Computed values

According to r²SCAN+rVV10 and r²SCAN, triclinic Ag2 Ba1 Ge1 S1 Se3 in P1 has a largest longitudinal e of 0.19 C/m², a largest longitudinal d of 5.3 pC/N, a largest shear d of 11.3 pC/N, a size of hydrostatic d of 2.4 pC/N, a largest longitudinal g of 50.0 mV m/N and a largest thickness coupling k2 of 0.6 %.